Rb3AuCl2 in Immm, no. 71 by r2SCAN meta-GGA → unit cell volume (12 atoms) 456.8 Å³
TiMoPtNi in Pmmm, no. 47 by HSEsol → unit cell volume 54.27 Å³, number of formula units Z 1
antiperovskite Ca3NTl by DFT (PBE) → unit cell volume 121.4 Å³, number of formula units Z 1, volume per atom 24.29 Å³
NbMoO5 in Amm2, no. 38 by DFT (PBEsol) → unit cell volume 187.1 Å³, number of atoms in the cell 14
Y5AsTe4 in R-3m, no. 166 by r²SCAN+rVV10 → unit cell volume (hexagonal axes) 840.0 Å³, number of formula units Z 3, volume per atom 28.00 Å³
rhombohedral gallium fluoride by revPBE → unit cell volume (hexagonal axes, Z = 6) 316.3 Å³
Zr3TiTa4Si4 in I4mm by r²SCAN-L → unit cell volume (24 atoms) 427.5 Å³
Mg2BeHg9S6Te6 in Cm by HSE06 hybrid DFT → unit cell volume 1390 Å³, number of formula units Z 2
NaBiSe2 in R-3m, no. 166 by DFT-LDA → unit cell volume (hexagonal axes, Z = 3) 305.2 Å³
GeS2 in P42/mnm by HSE12s → unit cell volume (6 atoms) 120.0 Å³
Sc5Pb3 in P6_3/mcm, no. 193 by revPBE → unit cell volume 402.6 Å³, number of formula units Z 2
NaFeF4 (sodium tetrafluoroferrate) in P-3, no. 147 by r2SCAN meta-GGA → unit cell volume (Z = 3) 233.3 Å³
SrPbCl4 in R-3m, no. 166 by DFT (PBE) → unit cell volume (hexagonal axes, Z = 3) 526.0 Å³
InMo in Pm-3m, no. 221 by DFT (PBE) → unit cell volume (2 atoms) 36.39 Å³
FeCoPd4Si10 in C2/m, no. 12 by DFT (PBEsol) → unit cell volume (Z = 2) 413.3 Å³
Co2WReO8 in P2, no. 3 by SevenNet-l3i5 (machine-learned potential) → unit cell volume (12 atoms) 136.7 Å³
TiNiCu2 in P4/nmm, no. 129 by HSE06 hybrid DFT → unit cell volume 100.9 Å³, number of atoms in the cell 8, volume per atom 12.61 Å³
Fe21Ga9O40 in C2, no. 5 by r²SCAN+U → unit cell volume (140 atoms) 1490 Å³
LaRh2Ge2 in I4/mmm, no. 139 by r²SCAN+rVV10 → unit cell volume (10 atoms) 185.5 Å³
high tridymite (silica) by CHGNet 0.3.0+D3(BJ) (machine-learned potential) → unit cell volume (12 atoms) 206.0 Å³
Re25Co3B12 in Pm, no. 6 by r2SCAN meta-GGA → unit cell volume 464.8 Å³, number of atoms in the cell 40
AlB3PAs3 in Pm, no. 6 by PET-MAD-S 1.6 (machine-learned potential) → unit cell volume (Z = 1) 122.1 Å³
Ba2Mg4Bi3As in Cm, no. 8 by DFT-LDA → unit cell volume 612.5 Å³, number of atoms in the cell 20
NbP (niobium phosphide) in Fm-3m, no. 225 by DFT-LDA (remark: doubtful: the pseudopotential, basis or grid may have caused an error) → unit cell volume (Z = 4) 126.4 Å³, volume per atom 15.80 Å³